First-principles data

PBEsol predicts that SrMgF₄ (space group P4/mmm, no. 123) has a unit cell volume (6 atoms) of 77.69 Å³.

MACE-MPA-0 (machine-learned potential) predicts that RuCo₂Ni (space group Cm, no. 8) has a unit cell volume of 94.64 Å³ and a number of formula units Z of 2.

PBE predicts that LaNi₂Al₃ (space group Cmcm, no. 63) has a unit cell volume of 411.8 Å³, a number of formula units Z of 4 and a volume per atom of 17.16 Å³.

TM gives ZrIrCuIn (space group F4̄3m, no. 216) a unit cell volume (Z = 4) of 267.0 Å³.